{"compound": "BaZn₃Sn₄O₁₂", "space_group": "Im3̄, cubic", "system": "Sb-for-Sn substitution (Sb_{Sn}), Δμ at the growth limit of lowest defect ΔHf", "method": "r2SCAN with HSE06 band edges", "remark": "further charges may be stable", "formation energy at the VBM for charge state +1 [eV]": -2.80}
{"compound": "dysprosium oxide (Dy₂O₃)", "space_group": "Ia3̄, cubic", "system": "Fe in an interstitial position (Feᵢ), Δμ at the growth limit of lowest defect ΔHf", "method": "r2SCAN with HSE06 band edges", "remark": "further charges may be stable", "formation energy at the VBM for charge state +4 [eV]": -5.04, "formation energy at the VBM for charge state +3 [eV]": -4.47, "formation energy at the VBM for charge state +2 [eV]": -2.87, "formation energy at the VBM for charge state +1 [eV]": -0.05, "formation energy at the VBM for charge state 0 [eV]": 4.56, "formation energy at the VBM for charge state -1 [eV]": 9.59}
{"compound": "Ge3SeS2", "space_group": "P21/m", "system": "Se vacancy, in the growth that favours it most", "method": "r2SCAN+rVV10 with HSE06 band edges", "formation energy at the VBM for charge state +2 [eV]": 1.72, "formation energy at the VBM for charge state +1 [eV]": 1.59, "formation energy at the VBM for charge state 0 [eV]": 1.46}
{"compound": "Ba₃Si₂As₄", "space_group": "C2/c, monoclinic", "system": "Ba vacancy defect (Vac_{Ba}), 4e site at (0, 0.06, 0.25), most favorable growth conditions for the defect", "method": "r2SCAN+rVV10 with HSE06 band edges", "formation energy at the VBM for charge state -2 [eV]": 3.47}